Calculations on Zn2CoWO6 (R3) (at 300 K) with r2SCAN+U yield a phonon frequency at 50% of cumulative κ_lat (grain size 100 nm) of 80 cm⁻¹ and a phonon frequency at 90% of cumulative κ_lat (grain size 100 nm) of 298 cm⁻¹.